Computed values

derived from the RPA on the volume (on r2SCAN's orbitals) run on BaInAlTe4 (I222) finished: ρ_RPA = 5.19 g/cm3